DFT results

r²SCAN predicts that Ga2Cu4La3 (C2/m, No. 12) has an energy above the convex hull of 36 meV per atom, a crystal binding energy relative to isolated atoms of 4.04 eV atom⁻¹, a DOS at EF of 0.73 per eV per atom, a γ_bare of 15.57 mJ/(mol K²) and a density ρ of 7.08 g/cm³.